Calculated properties

[r2SCAN+rVV10] Al3AsTe3(010) slab (Cm), atoms: as cut: surface semilocal ionisation energy = 4.49 eV, surface semilocal electron affinity = 3.64 eV
[r2SCAN+rVV10] Ta2Mo2O11 (C2/m), (100) surface: surface semilocal ionisation energy = 8.27 eV, surface semilocal electron affinity = 6.70 eV
[r2SCAN+D3] Cd5H2F12(001) slab (C2/m): surface semilocal ionisation energy = 9.83 eV, surface semilocal electron affinity = 5.76 eV